Simulation summary

When Si: silicon with 1 P added and 3 Si removed, in charge state −1, structure 51b64d is calculated with PBEsol, the E − E_initial is -0.61 eV.
We ran PBEsol on TiN: the TiN(001) surface with 1 O and 2 H added, and 1 Ti removed, structure 3717ed and found that its E − E_initial is -1.68 eV.
We ran r2SCAN on BN: monolayer hexagonal BN with 1 C and 1 O added, and 3 B removed, structure edb938 and found that its E − E_initial is -1.32 eV.
When SiC: 4H-SiC with 2 N and 1 H added, and 3 C removed, in charge state +1, structure c08d5a is calculated with PBEsol, the E − E_initial is -1.99 eV.
When GaN: GaN with 1 Al and 2 H added, and 1 Ga removed, in charge state +2, structure d421bd is calculated with PBEsol, the E − E_initial is -0.12 eV.
When HfO2: polar orthorhombic HfO2 with 1 C and 3 Si added, and 3 Hf removed, structure dd4fb5 is calculated with PBEsol, the E − E_initial is -1.34 eV.
We ran r2SCAN on Al2O3: α-Al2O3 with 1 Mg and 2 H added, and 1 Al removed, in charge state +1, structure b574e9 and found that its E − E_initial is -0.79 eV.
We ran PBEsol on Ru: the Ru(0001) surface with 2 Cl and 1 Cu added, and 1 Ru removed, structure d6b7ed and found that its E − E_initial is -0.30 eV.